Simulation summary

When MgNbCu4 (F-43m) is calculated with PBEsol (remark: without LO-TO splitting), the maximum zone-center phonon frequency (no LO-TO splitting) is 343 cm-1.

When La2MgO12Ru3Sr2 (P1) is calculated with r2SCAN, the C45 is 1.4 GPa, the C46 is 1.3 GPa and the C56 is 0.5 GPa.

When Au3Ba8 (R-3) is calculated with r2SCAN, the shear modulus is 5.4 GPa, the Young's modulus E is 14.3 GPa, the Poisson's ratio ν is 0.32, the calculated density is 5.20 g/cm^3, the bulk modulus −V(∂P/∂V) is 12.1 GPa and the universal elastic anisotropy index is 2.7.

We ran r2SCAN on Ag2Ca2La (P4/mbm) and found that its calculated band gap is 0.00 eV.